DFT results

glaserite-type V2ScK3O8 / DFT-HSE06 / calculated least direct gap: 4.80 eV / calculated band gap with spin-orbit coupling: 4.71 eV
MgLiCl2Br (space group P2_1/m, #11), (010) surface, t_film = 9.4 Å / DFT-PBEsol / surface ionization energy: 6.94 eV
Co5Ca2Si4 (space group Fmmm, #69) / DFT-r2SCAN / mean Bader charge (Ca): 1.40 e / mean Bader charge (Co): -0.68 e / mean Bader charge (Si): 0.15 e
LuNiSn4 (space group Cmmm), (130) surface, ending in Sn over Sn and Sn and, on the other side, ending in Sn over Sn and NiSn / DFT-r2SCAN / mean surface energy: 0.68 J/m² / mean tensile surface stress averaged over directions: 2.0 N/m
Zn2LiNaCl6 (space group C2/c, #15) / r2SCAN+rVV10 / mean Bader basin volume (Na): 8.7 Å³ / mean Bader basin volume (Li): 3.8 Å³ / mean Bader basin volume (Zn): 12.6 Å³ / mean Bader basin volume (Cl): 31.0 Å³
VCsAs2O7 (space group C2, #5), (010)-plane biaxial strain: +1.5% / DFT-PBEsol / magnetic moment: 0.18 μB per atom
GdLiTe2 (space group R-3m, #166) / r2SCAN+rVV10 / energy above hull: 0.0 meV/atom / cohesive energy: 4.23 eV/atom / density: 6.03 g/cm³ / formation energy with spin-orbit coupling: -1.496 eV/atom
dititanium nitride on top of InAlAs2(110) / r2SCAN with HSE06 band edges (remark: this method failed its lab check) / electron barrier: 0.43 eV / hole barrier: 0.93 eV
Cu3TaTe2S2 (space group Cmm2) / DFT-r2SCAN / isochoric specific heat at 298 K: 0.270 J/(g K)
RuNiTeO6 (space group P-31c, #163) / r2SCAN+U / formation energy: -1.17 eV per atom
AgLaO2 (space group P6_3/mmc, #194), T = 600 K / DFT-r2SCAN / lattice thermal conductivity: 4.7 W/(m K) / isotopically pure lattice thermal conductivity: 4.7 W/(m K) / lattice thermal conductivity in 100 nm grains: 3.3 W/(m K) / lattice thermal diffusivity: 2.3 mm²/s / isochoric heat capacity: 2.05 MJ/(m³ K) / heat capacity weighted anharmonic linewidth percent of frequency: 5.8
Cu4O3 (space group I4_1/amd, #141) / r2SCAN+U / shear modulus: 21 GPa / Young's modulus: 61 GPa
amorphous Fe76Hf16Cr8 / DFT-r2SCAN (remark: a learned potential made the glass) / density: 9.221 g/cm³ / mean coordination: 12.695 / mean bond length: 2.688 Å / formation energy: 0.100 eV/atom
La6BO6N3 (space group Cmcm, #63) / DFT-r2SCAN / shear modulus: 57.8 GPa / Young's modulus: 152 GPa / Poisson ratio: 0.31 / density: 6.48 g/cm³ / hydrostatic bulk modulus: 136 GPa / universal anisotropy index: 0.69; vs observed: density = 6.437 g/cm³ (orthorhombic, calculated from X-ray cell)
CdBa2Te3 (space group Pnma, #62) / DFT-HSE06 / calculated band gap: 2.16 eV
Al3EuPb2O8 (space group Pn-3m, #224) / DFT-r2SCAN (remark: has imaginary modes; without LO-TO splitting) / highest zone-center phonon: 985 cm⁻¹
WLiNa2O3Br3 (space group R3, #146) / DFT (LDA) (remark: doubtful: it includes the strain energy of another functional's geometry) / formation energy: -2.01 eV per atom
Au2BaSbAs (space group P2_1/m, #11), (001) surface, outermost layer a half layer of Au, subsurface Sb / r2SCAN+rVV10 / tensile surface stress averaged over directions: 0.3 N/m
Au2SrBa4S4O4 (space group Immm, #71) / DFT-HSE06 / calculated band gap: 1.93 eV
PtMnAsO6 (space group C2/c, #15) / r2SCAN+U (remark: without LO-TO splitting) / highest zone-center phonon: 681 cm⁻¹
CeBa2PoO6 (space group R-3, #148) / DFT-r2SCAN / formation energy: -2.70 eV per atom
WCuO3 (space group P-4, #81) / DFT-r2SCAN / formation energy: -1.78 eV per atom
film of NbGa3(001) on trigonal silicon nitride (10-10) / r2SCAN+rVV10 (remark: this method failed a lab check: work of separation) / work of separation: 2.08 J/m²
Hg3PbTe4 (space group I-42m, #121) / PBE0 / calculated smallest direct gap: 2.011 eV
BaGaSn2 (space group P21/m) / DFT-r2SCAN / reflectance (450 nm): 57 % / reflectance (550 nm): 52 % / reflectance (633 nm): 50 % / reflectance (650 nm): 50 %
α-PbO2-type MnF2 / DFT-HSE06 / calculated band gap: 4.86 eV; vs observed: MnF2 (rutile, P42/mnm): band gap = 9.0 eV
C20H14MnO10 (space group P-1, #2) / r2SCAN+rVV10 shifted to the HSE06 gap / calculated onset above band gap: 0.03 eV / direct absorption at 589 nm: 0.00 per μm / efficiency of an ideal solar cell 0.5 μm thick by direct absorption: 7.9 %
GdB6 (space group Pm-3m, #221) / DFT-r2SCAN / magnetic moment: 0.00 μB per atom
L21 SnFeRh2 / DFT-r2SCAN / wavelength (dip in reflectance): 520 nm / reflectance (dip in reflectance): 51 %
C9H3Cl3N4O5 (space group P2_1, #4) / r2SCAN with spin–orbit coupling / valence spin splitting: 0.00 meV / conduction spin splitting: 0.00 meV
Ag2AlGaGeO6 (space group C2) / DFT-PBEsol / electron effective mass: 0.44 electron masses
WNb2Se6 (space group C2/m, #12) / r2SCAN+rVV10 / field gradient Vzz (Nb): -6.91 ×10²¹ V/m² / field gradient's asymmetry (Nb): 0.09 / quadrupole coupling size (Nb): 53.5 MHz / highest NQR line (Nb): 8.90 MHz / field gradient Vzz (W): -19.5 ×10²¹ V/m² / field gradient's asymmetry (W): 0.65